Calculated properties

| Formula | Space group | Method | Computed least direct gap with spin-orbit coupling [eV] |
|---|---|---|---|
| ZnScInTe3 | P21/m | r²SCAN+rVV10 | 0.88 |
| Ba2Cd2O2TeS | P3m1 | r²SCAN+rVV10 | 0.79 |